First-principles data

With PET-MAD-S 1.6 (machine-learned potential), we obtain for silver indium sulfide (AgInS2) (space group No. 33) a cell volume V of 394.5 Å³ and a number of atoms in the cell of 16.
With r2SCAN meta-GGA, we obtain for MgPt7 (space group No. 225) a cell volume V (32 atoms) of 487.0 Å³.